* Al5Ir4Ta in P4/mmm: r2SCAN meta-GGA spectral reflectance R(λ) at 450 nm 43 %, spectral reflectance R(λ) at 550 nm 51 %, spectral reflectance R(λ) at 633 nm 55 %, spectral reflectance R(λ) at 650 nm 56 %
* FeNbRuZn in I-4m2: r2SCAN meta-GGA spectral reflectance R(λ) at 450 nm 55 %, spectral reflectance R(λ) at 550 nm 52 %, spectral reflectance R(λ) at 633 nm 55 %, spectral reflectance R(λ) at 650 nm 55 %
* Ru6Sc5V in Cmmm: r2SCAN meta-GGA spectral reflectance R(λ) at 450 nm 51 %, spectral reflectance R(λ) at 550 nm 54 %, spectral reflectance R(λ) at 633 nm 54 %, spectral reflectance R(λ) at 650 nm 54 %
* In2PdSc6 in P-62m: r2SCAN meta-GGA spectral reflectance R(λ) at 450 nm 43 %, spectral reflectance R(λ) at 550 nm 44 %, spectral reflectance R(λ) at 633 nm 49 %, spectral reflectance R(λ) at 650 nm 50 %
* BaGaGeIr2 in I4mm: r2SCAN meta-GGA spectral reflectance R(λ) at 450 nm 41 %, spectral reflectance R(λ) at 550 nm 42 %, spectral reflectance R(λ) at 633 nm 45 %, spectral reflectance R(λ) at 650 nm 47 %
* CCl3Gd3 in I4_132: r2SCAN meta-GGA spectral reflectance R(λ) at 450 nm 19 %, spectral reflectance R(λ) at 550 nm 19 %, spectral reflectance R(λ) at 633 nm 21 %, spectral reflectance R(λ) at 650 nm 23 %
* Sr2Ni2GeN in Immm: r2SCAN meta-GGA spectral reflectance R(λ) at 450 nm 42 %, spectral reflectance R(λ) at 550 nm 53 %, spectral reflectance R(λ) at 633 nm 49 %, spectral reflectance R(λ) at 650 nm 48 %
* BrCY in C2/m: r2SCAN+rVV10 spectral reflectance R(λ) at 450 nm 22 %, spectral reflectance R(λ) at 550 nm 33 %, spectral reflectance R(λ) at 633 nm 35 %, spectral reflectance R(λ) at 650 nm 35 %